Zr₃AsTe₃ [P2₁/m, #11] by r²SCAN+rVV10 => average QTAIM charge of Zr 1.62 e, average QTAIM charge of As -1.86 e, average QTAIM charge of Te -1.00 e